Computed values

EuFe2Al8 in No. 55
functional: r2SCAN
g(EF): 0.38 per eV per atom

In deposited on Si(110)
functional: r2SCAN
interfacial energy per unit area (γ_int): 0.60 J/m2

melt-quenched amorphous Zr0.67La0.25Ta0.08O1.915
functional: r2SCAN+rVV10
remark: a learned potential made the glass
mass density: 5.96 g/cm^3

NaIrS2 in No. 166
functional: PBEsol
compression modulus: 75 GPa

Ag2InBS4 in I-4
functional: r2SCAN
B/G: 4.16
P-wave velocity VP: 4.49 km s⁻¹
transverse sound velocity: 1.92 km s⁻¹
Debye sound velocity vD: 2.17 km s⁻¹
ΘD: 237 K
minimum lattice thermal conductivity: 0.62 W/mK

CaAg4In2 in R-3m
functional: r2SCAN
mean atomic volume: 21.9 Å³ per atom

Cs2Al2O(PO4)2 in No. 2, n-type carriers
functional: r2SCAN with spin–orbit coupling
Seebeck coefficient (1e+18 cm⁻³ doping, 300 K): -394 μV K⁻¹
Seebeck coefficient (1e+19 cm⁻³ doping, 300 K): -204 μV K⁻¹
Seebeck coefficient (1e+20 cm⁻³ doping, 300 K): -64 μV K⁻¹

PtAu2Zn3 in P4/mmm
functional: r2SCAN
plasma frequency: 7.51 eV
root mean square (RMS) electron velocity on the Fermi surface: 10.4 ×10⁵ m/s
ρ·λ: 10.3 ×10⁻¹⁶ Ω m²
ωp,min: 7.03 eV
max. plasma freq.: 8.39 eV
resistivity–mean free path product along the best axis: 9.39 ×10⁻¹⁶ Ω m²

Ti4NbCo5 in No. 123
functional: r2SCAN+rVV10
E_form: -0.37 eV/atom

LaMgGa in No. 189
functional: HSE06 with spin–orbit coupling
intrinsic thermopower at room temperature: -14 μV K⁻¹
intrinsic thermopower at 600 K: -8 μV K⁻¹
intrinsic thermopower at 900 K: -2 μV K⁻¹

cubic Laves phase PuPt2
functional: PET-OMat-S (machine-learned potential)
E_form: -0.90 eV/atom
measured: formation enthalpy = -190 kJ/mol (298 K, Knudsen effusion mass spectrometry)

alpha-Ba2ZrF8
functional: HSE06
theoretical minimum vertical gap between the valence and conduction bands: 8.47 eV
bandgap calculated with spin–orbit coupling (SOC): 8.45 eV

Zr3GeO8 in Fmm2, P substituting for O (3-fold site), 1 in 16
functional: HSE06
energy of substitution: 8.01 eV

Ca11(CN2)2N6 in No. 136
functional: r2SCAN
E_hull: 3 meV/atom
cohesive energy Ec: 4.74 eV/atom
ρ: 2.68 g/cm^3

Hf2TiSiO8 in No. 119, Sb at the Ti position, 1-in-4 replacement
functional: PET-OMat-S (machine-learned potential)
energy of substitution: 6.90 eV

tetragonal ZrH2
functional: r2SCAN
σ_abs/V for a small spherical nanoparticle in water at λ = 400–700 nm: 19 μm²/μm³
σ_abs/V for a small spherical nanoparticle in water at λ = 700–1350 nm: 5.9 μm²/μm³

SrAgBr6 in No. 2
functional: r2SCAN+rVV10
energy separation to the next valence band of the same spin: 0.31 eV

K2Ag2Au in No. 71
functional: r2SCAN
K-site Vzz: -1.38 ×10²¹ V/m²
asymmetry parameter of the electric field gradient at K: 0.50
K NQCC (absolute value): 2.01 MHz
highest pure quadrupole resonance frequency of potassium: 1.04 MHz
Ag-site Vzz: 13.5 ×10²¹ V/m²
asymmetry parameter of the electric field gradient at Ag: 0.58

fcc Pt(100)/tetragonal SnO(001) interface
functional: r2SCAN+rVV10
minimum atom–atom distance between film and substrate: 2.76 angstrom
interface dipole (ID): 1.55 eV

Ca6MgAu2 in No. 71
functional: r2SCAN
plasma frequency: 2.60 eV
root mean square (RMS) electron velocity on the Fermi surface: 3.17 ×10⁵ m/s
ρ·λ: 25.1 ×10⁻¹⁶ Ω m²
ωp,min: 2.28 eV
max. plasma freq.: 3.05 eV
resistivity–mean free path product along the best axis: 19.5 ×10⁻¹⁶ Ω m²

Li2SrMnCl8 in P-1
functional: r2SCAN+U+rVV10
theoretical band-gap energy: 0.87 eV

BaCr2O5 in No. 59, uniaxially strained by +4.5% along [001], zero transverse strain
functional: PBEsol+DMFT
largest screened d-shell local moment in the paramagnetic phase: 1.923 Bohr magnetons
max. instantaneous d moment: 2.290 Bohr magnetons

PtNi2Al in No. 119
functional: MACE-MPA-0 (machine-learned potential)
lowest zone-center optical phonon frequency (negative if imaginary): 125.4 1/cm

BaCaSn2O6 in Pmc21
functional: r2SCAN
mean atomic volume: 13.4 Å³ per atom